crystal	symmetry	functional	remark	result
InAl4Sb5	I-4	HISS+SOC	-	unit cell volume 599.3 Å³; number of formula units Z 2
ordered AgHg2CdInTe0.5S4.5	#5	r2SCAN+rVV10	-	cell volume V (40 atoms) 1028 Å³
Ta2Ca4O9	#165	DFT (r2SCAN)	-	unit-cell volume (30 atoms) 403.5 Å³
Sn2ZnMgO6	#146	rigid-ion Morse (force field)	-	unit cell volume (hexagonal axes) 337.6 Å³; number of formula units Z 3
ZnBi2S4	#122	PET-OMAD-S (machine-learned potential)	-	unit cell volume (Z = 4) 709.9 Å³; volume per atom 25.35 Å³
SnAu5	#155	DFT (r2SCAN)	-	cell volume V (hexagonal axes, 18 atoms) 331.0 Å³
Ga3CuSc2	#156	r2SCAN+rVV10	-	cell volume (6 atoms) 102.0 Å³
Cu3CS4	#121	DFT (r2SCAN)	-	unit-cell volume (16 atoms) 245.4 Å³
vanadium nitride	#225	PBEsol+U	-	cell volume V 68.15 Å³; number of formula units Z 4
K2ThO3	C2/c	DFT (PBE)	-	unit cell volume (Z = 4) 442.6 Å³
orthorhombic Y2TiO5	Pnma	r2SCAN+rVV10	-	volume of the unit cell 425.0 Å³; number of atoms in the cell 32; volume per atom 13.28 Å³
ordered Si0.5Ge0.5	#164	PET-OMat-S (machine-learned potential)	-	conventional cell volume (4 atoms) 87.81 Å³
K2As2SnS6	#147	SevenNet-0 (machine-learned potential)	doubtful	unit cell volume (Z = 1) 301.2 Å³; volume per atom 27.38 Å³
Al5InP6	#25	DFT (r2SCAN)	-	unit cell volume 255.8 Å³; number of formula units Z 1; volume per atom 21.32 Å³
FeB-type hafnium monosilicide	-	PET-OMAD-S (machine-learned potential)	-	unit cell volume 133.8 Å³; number of atoms in the cell 8
NbNa3O8	#121	MACE-MPA-0 (machine-learned potential)	-	unit cell volume 324.3 Å³; number of atoms in the cell 24
selenium	#221	PBEsol+D3(BJ)	-	volume of the conventional unit cell 20.90 Å³; number of atoms in the cell 1
Cd2HoNaO4	#65	DFT (r2SCAN)	-	unit cell volume (Z = 2) 211.0 Å³
Mo5W5Ta2	#12	DFT (r2SCAN)	-	unit cell volume 385.9 Å³; number of formula units Z 2
K2SCl6	#225	hybrid DFT (HSE06)	-	unit cell volume (Z = 4) 956.7 Å³
C2N2Se2	#19	rev-vdW-DF2	-	unit cell volume (Z = 4) 486.1 Å³; volume per atom 20.25 Å³
CuIr2Mg3Y3	#189	DFT (r2SCAN)	-	volume of the conventional unit cell 185.4 Å³; number of formula units Z 1
Cd5Au	#189	vdW-DF-C09	-	conventional cell volume 114.1 Å³; number of formula units Z 1
Zn2CdMg28BaO32	#139	r2SCANh	-	conventional cell volume 1262 Å³; number of formula units Z 2; volume per atom 9.860 Å³
IrCdRbBr6	#149	DFT (LDA)	-	cell volume V 287.2 Å³; number of formula units Z 1
GeSi7	Amm2	DFT (PBEsol)	-	conventional cell volume 327.1 Å³; number of atoms in the cell 16
rubidium tribromide	#62	DFT (r2SCAN)	-	cell volume V (16 atoms) 577.1 Å³; volume per atom 36.07 Å³
VOCl	Pmmn	r2SCANh	-	unit cell volume (6 atoms) 101.9 Å³
CdZr2N	#63	DFT (r2SCAN)	-	cell volume (Z = 4) 272.3 Å³; volume per atom 17.02 Å³
corundum-type Nb2Mg4O9	-	DFT (PBEsol)	-	cell volume V 321.6 Å³; number of atoms in the cell 30; volume per atom 10.72 Å³
C14H4Se12	#4	r2SCAN+D3(BJ)	-	unit cell volume 1073 Å³; number of formula units Z 2
Pd2CoW2Si4	#156	DFT (LDA)	-	unit cell volume 131.4 Å³; number of atoms in the cell 9